Compound & Space group & Method & Result \\
\hline
tetragonal Na$_{2}$Sr$_{2}$Tl & I4/mmm & r²SCAN & minimum strontium–thallium bond distance d$_{min}$ 3.49 Å; first-neighbor distance r(Na–Na) 3.59 Å \\
cubic AuF$_{6}$Fr$_{2}$K & Fm$\bar{3}$m & r²SCAN & minimum gold–fluorine bond distance d$_{min}$ 2.12 Å; minimum potassium–fluorine bond distance d$_{min}$ 2.55 Å; minimum francium–fluorine bond distance d$_{min}$ 3.31 Å \\